{"formula": "PbS(100)/MgAl2O4(100)", "xc": "r²SCAN+rVV10 with HSE06 band edges", "valence offset (film less substrate) [eV]": 4.26}
{"formula": "C2/c LaNbO4(010) on F-43m SiGe(110)", "xc": "r²SCAN+rVV10 with HSE06 band edges", "valence offset (film less substrate) [eV]": -4.38, "conduction offset (film less substrate) [eV]": -0.13}
{"formula": "AlInP2(100) [zincblende (110)]/AlInAs2(100) [zincblende (110)]", "xc": "r²SCAN+rVV10", "remark": "not checked against measurements", "valence offset (film less substrate) [eV]": -0.52, "conduction offset (film less substrate) [eV]": 0.16}
{"formula": "Tm2O2S(01-11)/Bi2O3(010)", "xc": "r²SCAN+rVV10 with HSE06 band edges", "remark": "4f levels left out", "valence offset (film less substrate) [eV]": 0.278, "conduction offset (film less substrate) [eV]": 1.35}
{"formula": "SiSe2(010)/CuGaSe2(101)", "xc": "r²SCAN+rVV10 with HSE06 band edges", "valence offset (film less substrate) [eV]": -1.41, "conduction offset (film less substrate) [eV]": -0.118}
{"formula": "ZnO(10-10)/TcP3(100)", "xc": "r²SCAN+rVV10 with HSE06 band edges", "valence offset (film less substrate) [eV]": -1.98, "conduction offset (film less substrate) [eV]": -0.406}
{"formula": "Cm ScAl3N4(010) [wurtzite (11-20)] on R-3m Al4C3(0001)", "xc": "r²SCAN+rVV10 with HSE06 band edges", "valence offset (film less substrate) [eV]": -1.32, "conduction offset (film less substrate) [eV]": 1.58}
{"formula": "R-3m CuCrO2(1-102) on C2/m Ga2O3(100), fit 2", "xc": "r²SCAN+rVV10 with HSE06 band edges", "valence offset (film less substrate) [eV]": 2.73, "conduction offset (film less substrate) [eV]": 1.82}